With DFT (PBEsol), we obtain for L12 Cu3Al a unit cell volume of 47.93 Å³, a number of atoms in the cell of 4 and a volume per atom of 11.98 Å³.
With DFT (PBEsol), we obtain for tetragonal BaLaMnO4 (I4mm) a unit cell volume (14 atoms) of 194.5 Å³.
With DFT (r2SCAN), we obtain for hexagonal LuPt2B (P6222) a unit cell volume (12 atoms) of 189.1 Å³.
With optB86b-vdW, we obtain for InSn2Te3 (P-3m1) a unit cell volume of 188.6 Å³ and a number of formula units Z of 1.
Calculations on trigonal CoBi3 (P-3m1) with r2SCAN+rVV10 yield a unit cell volume (Z = 6) of 698.4 Å³.
With DFT (PBEsol), we obtain for Sr2SSe (R-3m) a unit cell volume (hexagonal axes) of 337.3 Å³ and a number of formula units Z of 3.
Calculations on La3CuGeS7 (P63) with DFT (r2SCAN) yield a unit cell volume (24 atoms) of 550.6 Å³ and a volume per atom of 22.94 Å³.
Calculations on cubic strontium indium oxide (Fd-3m) with DFT (r2SCAN) yield a unit cell volume (56 atoms) of 849.3 Å³ and a volume per atom of 15.17 Å³.
Calculations on monoclinic Au2ZnSnS3Te (Cm) with WC yield a unit cell volume of 387.3 Å³ and a number of formula units Z of 2.
With AM05, we obtain for CdZnSi2O6 (R3) a unit cell volume (hexagonal axes) of 312.2 Å³, a number of atoms in the cell of 30 and a volume per atom of 10.41 Å³.
Calculations on tetragonal NiCu7 (I4/mmm) with optB86b-vdW yield a unit cell volume of 183.9 Å³, a number of atoms in the cell of 16 and a volume per atom of 11.49 Å³.
Calculations on tetragonal V5W4Ru (P4/mmm) with DFT (r2SCAN) yield a unit cell volume (Z = 1) of 142.1 Å³.
Calculations on TlY2O3Cl3 (P-3m1) with r2SCAN+rVV10 yield a unit cell volume (18 atoms) of 343.1 Å³.
Calculations on rhombohedral SrMg2Au2Al2 (R-3m) with TPSS yield a unit cell volume (hexagonal axes, Z = 3) of 472.3 Å³ and a volume per atom of 22.49 Å³.
Calculations on Ca2Ir2Sn (C2/c) with DFT (PBEsol) yield a unit cell volume of 438.2 Å³, a number of formula units Z of 4 and a volume per atom of 21.91 Å³.
With DFT (PBEsol), we obtain for tetragonal DyAgTe2 (P-421m) a unit cell volume (Z = 2) of 227.2 Å³.